Simulation summary

DFT-PBEsol predicts that YAu2Ge2 (I4/mmm, tetragonal) has a conventional cell volume (10 atoms) of 193.6 Å³ and a volume per atom of 19.36 Å³.

hybrid DFT (HSE06) predicts that Pb2O3 (P21/c) has a unit cell volume of 312.3 Å³, a number of formula units Z of 4 and a volume per atom of 15.61 Å³.

MACE-MPA-0 (machine-learned potential) predicts that RuCoSn2 (P6/mmm, hexagonal) has a volume of the conventional unit cell of 221.7 Å³, a number of formula units Z of 3 and a volume per atom of 18.47 Å³.

DFT-PBEsol gives SbFeO2F2 (C2/c, monoclinic) a volume of the conventional unit cell of 315.2 Å³ and a number of formula units Z of 4.